Calculated properties

r2SCAN+SOC run on SrAuScSe3 (P21/m) (remark: The undoped crystal's own electrons and holes change the coefficient by 10 μV/K or more up to 10¹⁹ per cm³ at 300 K, up to 10²⁰ at 600 K and up to 10²⁰ at 900 K, and the second set's often at heavier doping and lower temperature too. Those values, of which some even have their sign reversed, hang on the gap, and on giving electrons and holes the same relaxation time. r2SCAN usually makes a gap too narrow. HSE06 gives these bands a gap of 0.50 eV) finished: thermoelectric power of the undoped crystal along its least conducting principal axis at 300 K = -10 μV K⁻¹, thermoelectric power of the undoped crystal along its least conducting principal axis at 600 K = 23 μV K⁻¹, thermoelectric power of the undoped crystal along its least conducting principal axis at 900 K = 8 μV K⁻¹
r2SCAN+rVV10 run on Y8C3N (R-3m, #166) finished: saturation magnetization = 0.060 T, P(EF) = -4 %
r2SCAN meta-GGA run on Fr2ZnTe2 (Ibam, #72) finished: static dielectric constant κ = 8.3
r2SCAN+rVV10 run on WSi2(001) deposited on NbAs2(10-1), lattice match 3 finished: work of separation per unit area = 2.09 J m-2, minimum interfacial distance = 2.30 Å, contact potential difference Φ(WSi2) − Φ(NbAs2) = -0.442 eV
an optimally tuned hybrid with spin-orbit coupling run on BiF3 (Pnma, #62) finished: theoretical bandgap = 6.37 eV
r2SCAN shifted to the HSE06 gap run on Cs2KEuF6 (Fm-3m) finished: direct absorption onset at α = 10 μm⁻¹ = 8.40 eV, absorption coefficient at 589 nm from direct transitions = 0.00 per μm, ideal solar cell efficiency η (thickness L = 0.5 μm, direct absorption) = 0.0 %
r2SCAN+U shifted to the HSE06 gap run on FeAsO4 (P6_422, #181) finished: n(E ⊥ c) at 589 nm = 1.70, n (E ∥ c, λ = 589 nm) = 1.71
r2SCAN meta-GGA run on TiPt8 (I4/mmm, #139), at T = 600 K (remark: metallic, and in good metals electrons carry most of the heat; by r2SCAN, their part is 60 W/(m K) at 300 K; the lattice part leaves out scattering by electrons, so may be too high) finished: lattice thermal conductivity = 2.6 W/m-K, κL (isotopically pure) = 2.6 W/m-K, phonon thermal conductivity κph in grains of size 100 nm = 2.2 W/m-K, thermal diffusivity due to phonons = 0.96 mm²/s, CV = 2.71 MJ/(m³ K), heat-capacity-weighted anharmonic phonon linewidth as a percentage of frequency = 2.8